Simulation summary

Calculations on the (010) surface plane of Rb<sub>2</sub>TiF<sub>5</sub> (rubidium titanium fluoride) (Immm, no. 71) (film thickness 9.5 Å) with r2SCAN yield a work function φ of 2.50 eV.
With r2SCAN, we obtain for the (111) surface plane of Ni<sub>2</sub>NbSn intermetallic (Fm-3m, no. 225) (outermost layer Ni, subsurface Nb) a work function φ of 4.89 eV.
With r2SCAN, we obtain for the (001) surface plane of SrRh<sub>2</sub>As<sub>2</sub> (strontium rhodium arsenide) (I4/mmm, no. 139) (outermost layer Sr, subsurface As) a work function φ of 2.94 eV.
With r2SCAN, we obtain for an As1 Sc4 Se3(10-12) slab (P6<sub>3</sub>/mmc, no. 194) a work function φ of 3.23 eV.
Calculations on the (110) NdNi4Si surface (Cmmm) (outermost layer Ni, subsurface NiSi) with r2SCAN yield a work function φ of 4.80 eV.
With PBEsol, we obtain for the (110) surface plane of Ag<sub>7</sub>Cu<sub>3</sub> intermetallic (P4/mmm, no. 123) (film thickness 4.0 Å) a work function φ of 4.59 eV.
With r2SCAN, we obtain for the (001) surface of Mg6Sn5Bi (Immm) (21.7 Å film) a work function φ of 3.86 eV.
With r2SCAN, we obtain for the (001) surface plane of La<sub>2</sub>Co<sub>3</sub> intermetallic (Cmce, no. 64) (outermost layer a half-occupied layer of Co, subsurface La) a work function φ of 2.38 eV.